Computed values

When Fe(OH)Cl2·H2O (space group P1) is calculated with HSE06+D3, the net magnetisation per formula unit is 0.00 μB. We ran r2SCAN meta-GGA on La8RhPt2 (space group C2/m) and found that its net magnetisation per formula unit is 1.08 μB.